{"compound": "La2Cu3Zn4Ga", "space_group": "P-4m2", "method": "DFT (r2SCAN)", "energy above hull [meV/atom]": 72, "cohesive energy [eV/atom]": 3.14, "states at Fermi level [per eV per atom]": 0.67, "unenhanced Sommerfeld coefficient [mJ/(mol K²)]": 15.8, "density [g/cm³]": 7.17}